Computed values

## LaSn2 [Cmmm]
r2SCAN results
lattice vibrational free energy at 50 K: 16 meV/atom
lattice vibrational free energy at 100 K: 8 meV/atom
lattice vibrational free energy at 200 K: -22 meV/atom
lattice vibrational free energy at 298 K: -65 meV/atom
lattice vibrational free energy at 600 K: -241 meV/atom
lattice vibrational free energy at 1000 K: -534 meV/atom

## lutetium oxysulfide [P-3m1]
r2SCAN results
lattice vibrational free energy at 50 K: 52 meV/atom
lattice vibrational free energy at 100 K: 49 meV/atom
lattice vibrational free energy at 200 K: 37 meV/atom
lattice vibrational free energy at 298 K: 16 meV/atom
lattice vibrational free energy at 600 K: -87 meV/atom
lattice vibrational free energy at 1000 K: -282 meV/atom

## LiAl2(OH)6Cl layered double hydroxide
r2SCAN+rVV10 results
lattice vibrational free energy at 50 K: 166 meV/atom
lattice vibrational free energy at 100 K: 165 meV/atom
lattice vibrational free energy at 200 K: 160 meV/atom
lattice vibrational free energy at 298 K: 150 meV/atom
lattice vibrational free energy at 600 K: 94 meV/atom
lattice vibrational free energy at 1000 K: -26 meV/atom

## CuMgO2 [I41/amd]
r2SCAN results
lattice vibrational free energy at 50 K: 63 meV/atom
lattice vibrational free energy at 100 K: 62 meV/atom
lattice vibrational free energy at 200 K: 55 meV/atom
lattice vibrational free energy at 298 K: 39 meV/atom
lattice vibrational free energy at 600 K: -45 meV/atom
lattice vibrational free energy at 1000 K: -212 meV/atom

## Ba2MnZrSe5 [Cmc21]
r2SCAN+rVV10 results
lattice vibrational free energy at 50 K: 22 meV/atom
lattice vibrational free energy at 100 K: 16 meV/atom
lattice vibrational free energy at 200 K: -9 meV/atom
lattice vibrational free energy at 298 K: -46 meV/atom
lattice vibrational free energy at 600 K: -203 meV/atom
lattice vibrational free energy at 1000 K: -471 meV/atom

## indium vanadate [Pnc2]
r2SCAN results
lattice vibrational free energy at 50 K: 72 meV/atom
lattice vibrational free energy at 100 K: 71 meV/atom
lattice vibrational free energy at 200 K: 62 meV/atom
lattice vibrational free energy at 298 K: 47 meV/atom
lattice vibrational free energy at 600 K: -35 meV/atom
lattice vibrational free energy at 1000 K: -197 meV/atom

## sigma-phase Nb2Al
r2SCAN results
lattice vibrational free energy at 50 K: 39 meV/atom
lattice vibrational free energy at 100 K: 37 meV/atom
lattice vibrational free energy at 200 K: 23 meV/atom
lattice vibrational free energy at 298 K: -1 meV/atom
lattice vibrational free energy at 600 K: -117 meV/atom
lattice vibrational free energy at 1000 K: -329 meV/atom

## zinc tin arsenide [R3m]
r2SCAN+rVV10 results
lattice vibrational free energy at 50 K: 28 meV/atom
lattice vibrational free energy at 100 K: 23 meV/atom
lattice vibrational free energy at 298 K: -33 meV/atom
lattice vibrational free energy at 600 K: -177 meV/atom
lattice vibrational free energy at 1000 K: -429 meV/atom